Computed values

orthorhombic Ni9Sr2Sb in Cmmm, No. 65 / DFT (r2SCAN) / unit-cell volume (Z = 2) 359.8 Å³ / volume per atom 14.99 Å³
cubic ZnLu2O4 in Fd-3m, No. 227 / hybrid DFT (HSE06) / volume of the conventional unit cell (56 atoms) 760.5 Å³
trigonal Zn4Cd2S5Te in P3, No. 143 / Stillinger-Weber (force field) / unit cell volume (12 atoms) 274.2 Å³ / volume per atom 22.85 Å³
trigonal Mg3N2 in P-3m1, No. 164 / DFT (r2SCAN) / unit cell volume (5 atoms) 57.17 Å³
cubic Co4NiTa in F-43m, No. 216 / hybrid DFT (HSE06) / unit-cell volume (Z = 4) 294.7 Å³
Ca3Nb2O8 in R-3m / hybrid DFT (HSE06) / unit-cell volume (hexagonal axes) 566.6 Å³ / number of atoms in the cell 39
rhombohedral CuNi in R-3m, No. 166 / TM / conventional cell volume (hexagonal axes, 12 atoms) 129.5 Å³
Li4NbO4 in I4/m / CHGNet 0.3.0 (machine-learned potential) / conventional cell volume (18 atoms) 199.1 Å³
monoclinic InMnLiI4 in P21/m, No. 11 / r2SCAN+U+rVV10 / unit cell volume 509.9 Å³ / number of atoms in the cell 14
tetragonal Bi2NiRuTi2 in I-42d, No. 122 / SevenNet-0 (machine-learned potential) / unit-cell volume (Z = 4) 474.5 Å³
PdCoOS in R3m / WC / cell volume V (hexagonal axes) 150.4 Å³ / number of atoms in the cell 12
rhombohedral SnMnCl6 in R3, No. 146 / rev-vdW-DF2 / volume of the unit cell (hexagonal axes, 24 atoms) 606.1 Å³ / volume per atom 25.26 Å³
orthorhombic SnSi3 in Fmm2, No. 42 / GFN1-xTB (tight binding) / cell volume V 407.1 Å³ / number of formula units Z 4
hexagonal Ga2C in P63/mmc, No. 194 / hybrid DFT (HSE06) / unit cell volume (Z = 2) 82.01 Å³
orthorhombic ZrO2 in Pca21, No. 29 / DFT-PBEsol / unit cell volume (12 atoms) 134.6 Å³
AlSb / DFT-PBEsol / unit cell volume 233.7 Å³ / number of formula units Z 4
tetragonal BiPbPd5 in P4/mmm, No. 123 / DFT (r2SCAN) / volume of the unit cell (7 atoms) 130.1 Å³
monoclinic O2IF in Cc, No. 9 / rev-vdW-DF2 (remark: doubtful: two programs disagree under rev-vdW-DF2) / unit cell volume 249.1 Å³ / number of atoms in the cell 16 / volume per atom 15.57 Å³
orthorhombic PtSrO3 in Imma, No. 74 / hybrid DFT (HSE06) / unit-cell volume (20 atoms) 246.1 Å³
tetragonal TbOCl in P4/nmm, No. 129 / DFT-PBEsol / cell volume V (6 atoms) 99.27 Å³
monoclinic Nb2WC3 in Cm, No. 8 / HSE12 / volume of the conventional unit cell (Z = 2) 131.7 Å³
orthorhombic NiLa2Sb in Pnma, No. 62 / DFT (r2SCAN) / unit-cell volume (16 atoms) 449.4 Å³ / volume per atom 28.09 Å³
Ca3La4O9 in Cc / DFT (r2SCAN) / conventional cell volume (64 atoms) 956.8 Å³
Ta3CuZn2 in P4/mmm / rVV10 / volume of the unit cell (Z = 1) 95.46 Å³
orthorhombic ordered Sc0.25Al0.75N in Cmmm, No. 65 / DFT (r2SCAN) / unit cell volume 145.1 Å³ / number of atoms in the cell 16
monoclinic Mn3Ca2O8 in C2/m, No. 12 / r2SCAN+U / cell volume 299.8 Å³ / number of atoms in the cell 26
cubic Sn8PtIn3 in Pm-3m, No. 221 / r2SCAN+SOC / volume of the unit cell 342.0 Å³ / number of formula units Z 1
KNa2Au3AsP in P1 / DFT-PBEsol / unit-cell volume 552.4 Å³ / number of atoms in the cell 24
orthorhombic Ga3PAs2 in Imm2, No. 44 / DFT (LDA) / volume of the conventional unit cell 254.7 Å³ / number of formula units Z 2
orthorhombic ordered SnSe0.5S1.5 in Pmc21, No. 26 / DFT (r2SCAN) / unit cell volume (12 atoms) 282.0 Å³ / volume per atom 23.50 Å³
NdZn2Ge2 in I4/mmm / DFT (r2SCAN) / unit cell volume 192.4 Å³ / number of formula units Z 2 / volume per atom 19.24 Å³
tetragonal Fe2CuO2F4 in P42/mnm, No. 136 / r2SCAN+rVV10 / unit cell volume (Z = 2) 194.0 Å³